When ZrLa3N4 (space group Cmmm) is calculated with r²SCAN, the electron occupation of the 2p subshell per nitrogen atom is 4.0 and the occupied N 2p band centre relative to E_F is -2.78 eV. We ran r²SCAN on Sn2Ir2Sr (space group P4/nmm) and found that its electron occupation of the 5d subshell per iridium atom is 8.3, its occupied Ir 5d band centre relative to E_F is -2.54 eV, its electron occupation of the 5s subshell per tin atom is 1.4, its occupied Sn 5s band centre relative to E_F is -8.02 eV, its electron occupation of the 5p subshell per tin atom is 2.8 and its occupied Sn 5p band centre relative to E_F is -3.53 eV. When SnHfNi2O6 (space group R3) is calculated with r²SCAN+U, the electron occupation of the 3d subshell per nickel atom is 8.2, the nickel 3d band centre (filled states only, valence band top at zero) is -2.50 eV, the electron occupation of the 5d subshell per hafnium atom is 1.7, the hafnium 5d band centre (filled states only, valence band top at zero) is -3.79 eV, the electron occupation of the 5s subshell per tin atom is 0.6 and the tin 5s band centre (filled states only, valence band top at zero) is -6.75 eV. When HTeO3 (space group Pna21) is calculated with r²SCAN+rVV10, the electron occupation of the 2p subshell per oxygen atom is 5.0 and the oxygen 2p band centre (filled states only, valence band top at zero) is -3.17 eV.